First-principles data

Within r2SCAN, orthorhombic Zr5In3 [Fmmm, No. 69] is found to have a total magnetization of 0.00 μB per formula unit.

Within HSE06, Na4Ba3P4 [Immm] is found to have a total magnetization of 0.00 μB per formula unit.